CdHg2SeTe2 (space group Cmc21) by r2SCAN+rVV10 => C_v(50 K) 84.6 J/(mol K), C_v(100 K) 123.6 J/(mol K), C_v(200 K) 142.2 J/(mol K), C_v(298 K) 146.4 J/(mol K), C_v(600 K) 148.8 J/(mol K), C_v(1000 K) 149.4 J/(mol K)
calcium zirconium borate (CaZr(BO3)2) (space group R-3) by r²SCAN => C_v(50 K) 19 J/(mol K), C_v(100 K) 63 J/(mol K), C_v(200 K) 124 J/(mol K), C_v(298 K) 160 J/(mol K), C_v(600 K) 212 J/(mol K), C_v(1000 K) 234 J/(mol K)
GeHfNi (space group F-43m) by r²SCAN => C_v(50 K) 15.9 J/(mol K), C_v(100 K) 43.2 J/(mol K), C_v(200 K) 64.2 J/(mol K), C_v(298 K) 69.6 J/(mol K), C_v(600 K) 73.5 J/(mol K), C_v(1000 K) 74.4 J/(mol K)
NASICON-type CaHf4O24P6 by r²SCAN => C_v(50 K) 108 J/(mol K), C_v(100 K) 256 J/(mol K), C_v(200 K) 452 J/(mol K), C_v(298 K) 574 J/(mol K), C_v(600 K) 752 J/(mol K), C_v(1000 K) 822 J/(mol K)
BrCuO2Sr2 (space group R-3m) by r²SCAN => C_v(50 K) 48.6 J/(mol K), C_v(100 K) 85.8 J/(mol K), C_v(200 K) 118.2 J/(mol K), C_v(298 K) 132.0 J/(mol K), C_v(600 K) 144.6 J/(mol K), C_v(1000 K) 147.6 J/(mol K)
C4LaN8RbSi (space group I-4) by r²SCAN => C_v(50 K) 74 J/(mol K), C_v(100 K) 132 J/(mol K), C_v(200 K) 198 J/(mol K), C_v(298 K) 240 J/(mol K), C_v(600 K) 304 J/(mol K), C_v(1000 K) 339 J/(mol K)
K2ZnO2 (space group Ibam) by r²SCAN => C_v(50 K) 31.0 J/(mol K), C_v(100 K) 65.5 J/(mol K), C_v(200 K) 98.5 J/(mol K), C_v(298 K) 111.0 J/(mol K), C_v(600 K) 121.0 J/(mol K), C_v(1000 K) 123.5 J/(mol K)
LuO24Y15 (space group C2) by r²SCAN => C_v(50 K) 96 J/(mol K), C_v(100 K) 316 J/(mol K), C_v(200 K) 648 J/(mol K), C_v(298 K) 804 J/(mol K), C_v(600 K) 944 J/(mol K), C_v(1000 K) 976 J/(mol K)